- Zr4Ni3Rh in Pmm2: G₀W₀@r2SCAN lifetime of electrons at 2 eV by G0W0 5.7 fs, inelastic mean free path of electrons at 2 eV by G0W0 1.67 nm, inelastic mean free path of electrons at 5 eV by G0W0 0.5 nm, lifetime of holes at 2 eV by G0W0 7.0 fs, inelastic mean free path of holes at 2 eV by G0W0 0.9 nm
- AlSi2 in I41/amd: G₀W₀@r2SCAN lifetime of electrons at 2 eV by G0W0 9.8 fs, inelastic mean free path of electrons at 2 eV by G0W0 5.7 nm, inelastic mean free path of electrons at 5 eV by G0W0 1.9 nm, lifetime of holes at 2 eV by G0W0 3.9 fs, inelastic mean free path of holes at 2 eV by G0W0 2.2 nm
- Zr2Si in I4/mcm: G₀W₀@r2SCAN lifetime of electrons at 2 eV by G0W0 7.6 fs, inelastic mean free path of electrons at 2 eV by G0W0 3.1 nm, inelastic mean free path of electrons at 5 eV by G0W0 0.5 nm, lifetime of holes at 2 eV by G0W0 4.1 fs, inelastic mean free path of holes at 2 eV by G0W0 1.4 nm
- tetragonal TiIr: G₀W₀@r2SCAN lifetime of electrons at 2 eV by G0W0 2.8 fs, inelastic mean free path of electrons at 2 eV by G0W0 1.0 nm, inelastic mean free path of electrons at 5 eV by G0W0 0.8 nm, lifetime of holes at 2 eV by G0W0 9.9 fs, inelastic mean free path of holes at 2 eV by G0W0 5.8 nm
- LiZn5N4 in P-42m: G₀W₀@r2SCAN lifetime of electrons at 2 eV by G0W0 3.2 fs, inelastic mean free path of electrons at 2 eV by G0W0 2.3 nm, inelastic mean free path of electrons at 5 eV by G0W0 1.2 nm, lifetime of holes at 2 eV by G0W0 1.0 fs, inelastic mean free path of holes at 2 eV by G0W0 0.3 nm
- Y3As2Se in Immm, start: r²SCAN: G₀W₀@r2SCAN lifetime of electrons at 2 eV by G0W0 6.3 fs, inelastic mean free path of electrons at 2 eV by G0W0 4.2 nm, lifetime of holes at 2 eV by G0W0 17.7 fs, inelastic mean free path of holes at 2 eV by G0W0 7.1 nm, inelastic mean free path of electrons at 5 eV by G0W0 1.0 nm
- Nb6Si5 in Ibam: G₀W₀@r2SCAN lifetime of electrons at 2 eV by G0W0 6.7 fs, inelastic mean free path of electrons at 2 eV by G0W0 1.6 nm, inelastic mean free path of electrons at 5 eV by G0W0 0.5 nm, lifetime of holes at 2 eV by G0W0 9.6 fs, inelastic mean free path of holes at 2 eV by G0W0 1.7 nm